We ran DFT-r2SCAN on Zr₄Al₃ (space group P6/mmm) and found that its r.m.s. band velocity at the Fermi level is 0.51 ×10⁶ m/s, its density of states at the Fermi level for both spins is 0.46 per eV per atom, its electron-phonon coupling parameter λep is 0.30, its transport electron-phonon coupling constant is 0.32, its phonon energy ħω where cumulative λtr(ω) reaches λtr/2 is 19 meV and its ħω_ph at 50% of cumulative ρ(77 K) is 18 meV.
We ran PBEsol+SOC on CaSn₃ (space group Pm3̄m) and found that its r.m.s. band velocity at the Fermi level is 0.89 ×10⁶ m/s, its electron–phonon coupling-weighted log-average phonon energy ħω_log is 9.6 meV, its ħω̄_2 is 11 meV, its electron-phonon coupling constant λ times mean square phonon energy is 55 meV², its λ-weighted median phonon energy is 9.9 meV and its energy of the highest-frequency phonon mode is 23 meV.